Simulation summary

r2SCAN+U gives F8V2Zr in C2/m, no. 12 a Vzz(Zr) of 9.37 ×10²¹ V/m², an asymmetry parameter η of the Zr EFG tensor of 0.07, a Zr quadrupolar coupling constant CQ (absolute value) of 39.9 MHz, a frequency of the uppermost Zr NQR line of 11.9 MHz, a Vzz(V) of 2.07 ×10²¹ V/m² and an asymmetry parameter η of the V EFG tensor of 0.28. r²SCAN predicts that YRe2 in P63/mmc has a Vzz(Y) of 0.60 ×10²¹ V/m² and an asymmetry parameter η of the Y EFG tensor of 0.00. r2SCAN+rVV10 predicts that BrCdCl4Ga in C2/m, no. 12 has a Vzz(Cd) of 3.98 ×10²¹ V/m², an asymmetry parameter η of the Cd EFG tensor of 0.99, a Vzz(Ga) of -8.84 ×10²¹ V/m², an asymmetry parameter η of the Ga EFG tensor of 0.64, a Ga quadrupolar coupling constant CQ (absolute value) of 36.6 MHz and a frequency of the uppermost Ga NQR line of 19.5 MHz. r²SCAN gives P6ScY5 in C2/m, no. 12 a Vzz(Sc) of -0.01 ×10²¹ V/m². r2SCAN+rVV10 gives C5H9BrI5N5O in P-1, no. 2 a Vzz(O) of -13.8 ×10²¹ V/m², an asymmetry parameter η of the O EFG tensor of 0.83, an O quadrupolar coupling constant CQ (absolute value) of 8.55 MHz, a frequency of the uppermost O NQR line of 2.33 MHz, a Vzz(Br) of 5.07 ×10²¹ V/m² and an asymmetry parameter η of the Br EFG tensor of 0.39. r²SCAN predicts that AlBaFO4Sr2 in I4/mcm, no. 140 has a Vzz(O) of -2.15 ×10²¹ V/m², an asymmetry parameter η of the O EFG tensor of 0.24, an O quadrupolar coupling constant CQ (absolute value) of 1.33 MHz, a frequency of the uppermost O NQR line of 0.394 MHz, a Vzz(F) of -0.25 ×10²¹ V/m² and an asymmetry parameter η of the F EFG tensor of 0.00. r²SCAN predicts that AgAl4IrY2 in Amm2, no. 38 has a Vzz(Ag) of 6.15 ×10²¹ V/m² and an asymmetry parameter η of the Ag EFG tensor of 0.38. r²SCAN predicts that InSc2 in P6_3/mmc, no. 194 has a Vzz(In) of 3.16 ×10²¹ V/m², an asymmetry parameter η of the In EFG tensor of 0.00, an In quadrupolar coupling constant CQ (absolute value) of 58.9 MHz and a frequency of the uppermost In NQR line of 9.82 MHz. r2SCAN+rVV10 gives CeCs3La2S6 in C2/m, no. 12 a Vzz(La) of 6.79 ×10²¹ V/m², an asymmetry parameter η of the La EFG tensor of 0.00, a La quadrupolar coupling constant CQ (absolute value) of 33.8 MHz and a frequency of the uppermost La NQR line of 7.25 MHz. r²SCAN predicts that Cu7Ag in C2/m has a Vzz(Ag) of 0.83 ×10²¹ V/m² and an asymmetry parameter η of the Ag EFG tensor of 0.62. r2SCAN+rVV10 predicts that Bi2FrNa2Rb3 in P3m1, no. 156 has a Vzz(Fr) of -7.60 ×10²¹ V/m² and an asymmetry parameter η of the Fr EFG tensor of 0.00. r²SCAN predicts that PRhSr in P2_13, no. 198 has a Vzz(Sr) of -1.99 ×10²¹ V/m², an asymmetry parameter η of the Sr EFG tensor of 0.00, a Sr quadrupolar coupling constant CQ (absolute value) of 14.7 MHz, a frequency of the uppermost Sr NQR line of 2.44 MHz, a Vzz(Rh) of 6.40 ×10²¹ V/m² and an asymmetry parameter η of the Rh EFG tensor of 0.00. r2SCAN+rVV10 predicts that Ga4BiAs3 in Amm2 has a Vzz(Bi) of -8.70 ×10²¹ V/m², an asymmetry parameter η of the Bi EFG tensor of 0.09, a Bi quadrupolar coupling constant CQ (absolute value) of 88.8 MHz and a frequency of the uppermost Bi NQR line of 14.8 MHz. r²SCAN predicts that Bi2CaO8Ta in Cmmm, no. 65 has a Vzz(Ca) of 4.17 ×10²¹ V/m², an asymmetry parameter η of the Ca EFG tensor of 0.36, a Ca quadrupolar coupling constant CQ (absolute value) of 4.12 MHz, a frequency of the uppermost Ca NQR line of 0.870 MHz, a Vzz(Bi) of 17.1 ×10²¹ V/m² and an asymmetry parameter η of the Bi EFG tensor of 0.49. r²SCAN gives B7RuZr3 in Cmcm, no. 63 a Vzz(Ru) of -1.83 ×10²¹ V/m², an asymmetry parameter η of the Ru EFG tensor of 0.28, a Ru quadrupolar coupling constant CQ (absolute value) of 20.4 MHz and a frequency of the uppermost Ru NQR line of 6.03 MHz. r²SCAN predicts that Pd9V2Zr in R-3m, no. 166 has a Vzz(Zr) of -2.79 ×10²¹ V/m², an asymmetry parameter η of the Zr EFG tensor of 0.00, a Zr quadrupolar coupling constant CQ (absolute value) of 11.9 MHz, a frequency of the uppermost Zr NQR line of 3.57 MHz, a Vzz(V) of 0.13 ×10²¹ V/m² and an asymmetry parameter η of the V EFG tensor of 0.00.